Within r²SCAN+U, TlNpO2(CO3) [P63/mmc] is found to have an electric field gradient V_zz at Tl of 3.87 ×10²¹ V/m², a Tl quadrupolar asymmetry parameter η_Q of 0.04, an electric field gradient V_zz at C of 2.80 ×10²¹ V/m² and a C quadrupolar asymmetry parameter η_Q of 0.01.